DFT results

1. V6RuPd (Pm-3): OFR2 (remark: doubtful: it includes the strain energy of another functional's geometry) formation energy from the elements -0.22 eV/atom
2. grumiplucite (Bi2HgS4) (C2/m): r²SCAN+rVV10 single-axis rms displacement u_rms (Bi, 298 K) 0.116 Å, single-axis rms displacement u_rms (Hg, 298 K) 0.137 Å, single-axis rms displacement u_rms (S, 298 K) 0.111 Å
3. Mn2PdO6 (P-31m): HSE06 calculated lowest direct bandgap 3.41 eV
4. HfZrPd2Ge2 (Cm): N12 (remark: doubtful: it includes the strain energy of another functional's geometry) ΔE_mix vs. P63mc ZrPdGe and P63mc HfPdGe -0.943 meV per atom
5. CoIr (I4_1/amd): r2SCAN shear modulus 128 GPa, Young's modulus (Y) 332 GPa, Poisson ratio (ν) 0.29, theoretical density 16.5 g cm⁻³, modulus of hydrostatic compression 262 GPa, universal anisotropy factor A_U 1.1
6. MgPd5Cu2 (I4/mmm): r2SCAN calculated band-gap energy 0.00 eV
7. orthorhombic YVO3, (001) surface: r²SCAN+U+rVV10 γ_surf 1.87 J/m2
8. Er3SiO4(SeO3)2F (Pnna): r²SCAN shifted to the HSE06 gap long-wavelength refractive index 1.81, ε_inf 3.28, 589 nm refractive index 1.83, birefringence in the long-wavelength limit 0.080, birefringence at a wavelength of 589 nm 0.085, Abbe number V_d 47
9. ScTiNi4Al2 (P4/mmm): r2SCAN lowest Γ-point phonon frequency excluding acoustic modes (imaginary reported as negative) 119.5 cm⁻¹
10. LuAc2SbO7 (Imma): r2SCAN energy above the hull (EAH) 0.0 meV per atom, E_coh per atom 6.23 eV/atom, theoretical density 8.56 g cm⁻³, formation enthalpy with spin-orbit coupling -3.151 eV/atom
11. BaCo(CO3)2 (P-1): r²SCAN+U elastic tensor component C11 177 GPa, elastic tensor component C12 79.0 GPa, elastic tensor component C13 54.6 GPa, elastic tensor component C22 179 GPa, elastic tensor component C23 52.1 GPa, elastic tensor component C33 73.4 GPa
12. Ti5NbNi4 (P4/mmm): r2SCAN reflectivity at 450 nm 49 %, reflectivity at 550 nm 47 %, reflectivity at 633 nm 54 %, reflectivity at 650 nm 54 %
13. SnGe4 (R3m): r2SCAN lowest Γ-point phonon frequency excluding acoustic modes (imaginary reported as negative) 39.65 cm⁻¹
14. HoIrSi3 (I4mm): r2SCAN shear modulus 64.5 GPa, Young's modulus (Y) 168 GPa, Poisson ratio (ν) 0.30, theoretical density 8.69 g cm⁻³, modulus of hydrostatic compression 140 GPa, universal anisotropy factor A_U 0.07
15. YbZn2As2 (P-3m1): r2SCAN Yb 5d orbital occupancy per atom 1.9, Yb 4f orbital occupancy per atom 13.9, band center ε_4f − E_F of occupied Yb states -0.28 eV, Zn 3d orbital occupancy per atom 10, band center ε_3d − E_F of occupied Zn states -8.35 eV, As 4s orbital occupancy per atom 1.6
16. Mg2Zn2Al (P4/mbm): r2SCAN mean Bader effective charge Q_B of Mg 1.53 e, mean Bader effective charge Q_B of Zn -1.64 e, mean Bader effective charge Q_B of Al 0.21 e
17. perovskite SrHfS3 (Pnma): r2SCAN (remark: without LO-TO splitting) ω_max(Γ) 421 cm⁻¹
18. Ag2In2GeS6 (Cc): r2SCAN rms displacement u_rms of Ag along [100] at T = 298 K 0.180 Å, rms displacement u_rms of Ag along [010] at T = 298 K 0.182 Å, √⟨u_c²⟩ of Ag at 298 K 0.190 Å, rms displacement u_rms of In along [100] at T = 298 K 0.113 Å, rms displacement u_rms of In along [010] at T = 298 K 0.135 Å, √⟨u_c²⟩ of In at 298 K 0.111 Å
19. Ba2Sb3 (P2_1/c): r²SCAN+rVV10 electron effective mass for density of states calculations 1.2 m_0, conduction band effective density of states N_c at room temperature 3.5e+19 cm⁻³, energy separation between the two lowest conduction bands 0.00 eV, hole effective mass 0.63 m_0, m_dh* 1.7 m_0, valence band effective density of states N_v at room temperature 5.5e+19 cm⁻³
20. KTaO3/LaScO3 on YLuO3(001): a dielectric-dependent hybrid + spin-orbit coupling (remark: this method failed a lab check: barrier for electrons) E_c(LaScO3) - E_c(KTaO3) 2.459 eV
21. Cr2GeVTe6 (R3): r²SCAN+rVV10 shortest Cr–Te bond length 2.70 Å, shortest V–Te bond length 2.73 Å, shortest Ge–Te bond length 2.83 Å
22. NbW8 (I4/mmm), +3% equibiaxial strain in (001): PBEsol calculated band-gap energy 0.00 eV
23. Ta3TiW2C3 (P3m1): HSE06 calculated band-gap energy 0.00 eV
24. TaMoSi (P-62m): r2SCAN mean Bader effective charge Q_B of Ta 1.09 e, mean Bader effective charge Q_B of Mo -0.11 e, mean Bader effective charge Q_B of Si -0.99 e
25. La3Y2Ga3O12 (Ia-3d), at 300 K: r2SCAN κ_lat 4.4 W/(m·K), isotopically pure lattice thermal conductivity 4.8 W/(m·K), lattice thermal conductivity κ_L for 100 nm grains 2.8 W/(m·K), thermal diffusivity of the lattice 1.9 mm²/s, volumetric specific heat at constant volume 2.35 MJ/(m³ K), heat-capacity-weighted anharmonic phonon linewidth as a percentage of frequency 1.8
26. Mn2In2O7 (Fd-3m), (110) surface, ending in half a plane of MnIn over 2 O, from the bulk band edges: r²SCAN+U surface electron affinity χ 4.45 eV
27. Ba3Sr3Sb2N2 (P6_3/mmc), Sb monovacancy (V_Sb), 2a position with (x, y, z) = (0, 0, 0): r²SCAN+rVV10 with HSE06 band edges (remark: further charges may be stable) free-to-bound emission linewidth at room temperature (electron capture in charge state +2) 0.27 eV
28. CaAg2SnS4 (I-42m), (100) surface, thickness t = 9.2 Å: r2SCAN surface ionization potential 5.79 eV
29. Cs3NbPo4 (I-43m): r²SCAN shifted to the HSE06 gap + spin-orbit coupling direct absorption coefficient at 589 nm 20 per μm, ideal solar cell efficiency for a 0.5 μm thick absorber with direct absorption only 32.5 %
30. chalcopyrite silver thioaluminate (I-42d), Al on the S site (Al_S): r²SCAN with HSE06 band edges (remark: further charges may be stable) number of unpaired electrons in the +3 charge state 0.00, number of unpaired electrons in the +2 charge state 1, number of unpaired electrons in the +1 charge state 0.00, number of unpaired electrons in the 0 charge state 1, number of unpaired electrons in the -1 charge state 0.00
31. Nb15.3Ta5.1Ti3.6Te6O70.1 glass: r²SCAN+rVV10 (remark: a learned potential made the glass) amorphous limit of thermal conductivity (Cahill–Pohl) at room temperature 0.80 W/(m·K), glass-limit thermal conductivity from Cahill's formula for T ≫ Θ_D 0.86 W/(m·K), longitudinal sound speed c_L 4.31 km/s, shear wave velocity 2.40 km/s
32. LaNbS4 (P2/c): r²SCAN+SOC calculated min. direct gap 1.362 eV